## Cd2Si2SbAs3 in C2
r2SCAN+rVV10 results
cell volume (16 atoms): 402.2 Å³

## Ir₂Si₂Zr in No. 139
DFT-r2SCAN results
unit cell volume: 154.7 Å³
number of formula units Z: 2
volume per atom: 15.47 Å³

## HfP₂V₃ in No. 107
HISS results
cell volume: 164.1 Å³
number of formula units Z: 2
volume per atom: 13.67 Å³

## Au₂GeSe₃ in No. 157
PET-MAD-S 1.6 (machine-learned potential) results
conventional cell volume (12 atoms): 308.8 Å³

## Al₄InP₅ in No. 5
r2SCANh results
unit-cell volume: 855.2 Å³
number of formula units Z: 4

## fcc titanium
GFN1-xTB (tight binding) results
unit cell volume (4 atoms): 73.21 Å³
volume per atom: 18.30 Å³

## Ba₂IKO₆ in No. 148
MACE-MPA-0 (machine-learned potential) results
conventional cell volume (hexagonal axes, 30 atoms): 507.6 Å³

## potassium auride in No. 187
PET-OMat-S+D3(BJ) (machine-learned potential) results
unit cell volume (2 atoms): 71.31 Å³
volume per atom: 35.66 Å³